Task: estimate the HSE06 result for FrSbBrF3 (space group P-1).
Answer: calculated least direct gap 4.98 eV, calculated band gap with spin-orbit coupling 4.77 eV and calculated least direct gap with spin-orbit coupling 4.89 eV

Q: What does r2SCAN give for AlMoHf6 (space group I4/mmm)?
A: The reflectance (450 nm) is 53 %, the reflectance (550 nm) is 54 %, the reflectance (633 nm) is 57 % and the reflectance (650 nm) is 57 %.

Q: What does HSE06 give for a disordered solid solution of Ta0.75Nb0.25ON (space group P21/c)?
A: The calculated band gap with spin-orbit coupling is 2.97 eV, the calculated least direct gap is 3.20 eV and the calculated gap bowing is 0.38 eV.

Task: estimate the PET-OMAD-S (machine-learned potential) result for Cu2K4AsSb (space group Amm2).
Answer: shear modulus (Hill average) 10.10 GPa, Young's modulus (Hill average) 25.93 GPa, Poisson's ratio (Hill average) 0.284, longitudinal speed of sound in a polycrystal 3.137 km/s, transverse speed of sound in a polycrystal 1.724 km/s and elastic Debye temperature 185.5 K

Task: estimate the HSE06 result for GaV (space group Cmcm) (-0.75% biaxial strain parallel to (001)).
Answer: lowest optical phonon at the zone centre (negative if imaginary) -80.58 cm⁻¹

Task: estimate the r2SCAN result for Zn2Ag9Sr3 (space group Immm).
Answer: permittivity at 633 nm (ε1) -15 and permittivity at 633 nm (ε2) 11

Task: estimate the r2SCAN result for Ga2Cu3CaSb2O12 (space group Pn-3) (600 K).
Answer: frequency below which heat is carried in 100 nm grains (50%) 85 cm-1 and frequency below which heat is carried in 100 nm grains (90%) 210 cm-1

Q: What does r2SCAN+rVV10 give for Ag2InGaTe4 (space group I-4) (at 300 K)?
A: The lattice thermal conductivity within one 100 nm grain (a) is 0.92 W/(m K), the lattice thermal conductivity within one 100 nm grain (b) is 0.92 W/(m K) and the lattice thermal conductivity within one 100 nm grain (c) is 0.80 W/(m K).

Task: estimate the r2SCAN+rVV10 result for a SmSF(001) [P4/nmm]/ZrO2(001) [P42/nmc] stack.
Answer: work of separation 1.18 J/m², shortest distance across 2.27 Å and interface dipole 0.358 eV

Task: estimate the r2SCAN result for PtPbN (space group P42/mmc).
Answer: density 11.91 g/cm³, mean distance to the nearest neighbour 2.181 Å and lattice constant a 3.757 Å

Q: What does r2SCAN give for Nb6IrSi (space group F4132)?
A: The shear modulus is 93 GPa and the Young's modulus is 242 GPa.

Task: estimate the r2SCAN result for Ga2Nd (space group P6/mmm).
Answer: plasma frequency 4.51 eV, rms Fermi velocity 6.57 ×10⁵ m/s, resistivity times mean free path 16.5 ×10⁻¹⁶ Ω m², lowest plasma frequency 4.03 eV, highest plasma frequency 4.74 eV and resistivity times mean free path along best axis 15.4 ×10⁻¹⁶ Ω m²